Computed values

Crystal & Space group & Method & Result \\
\hline
Zn$_8$CrSn$_3$O$_2$N$_{10}$ & Pc & r²SCAN with the gap of HSE06, with independent particles & extinction coefficient κ of the film at a wavelength of 193 nm 1.11; real part of the film's complex refractive index at 193 nm 2.16 \\
Cd$_2$InBi$_5$ & Cm & r²SCAN+rVV10, with independent particles & extinction coefficient κ of the film at a wavelength of 193 nm 1.93; real part of the film's complex refractive index at 193 nm 0.49; layer thickness d (OD = 3, λ = 193 nm) 61 nm \\